Simulation summary

Compound & Space group & Functional & Result \\
\hline
InMo₂N₃ (indium molybdenum nitride) & Cmcm & r2SCAN & cell volume V 548.6 Å³; number of atoms in the cell 48; volume per atom 11.43 Å³ \\
AsO₆PtSr & P312 & r2SCAN & cell volume V (9 atoms) 120.2 Å³ \\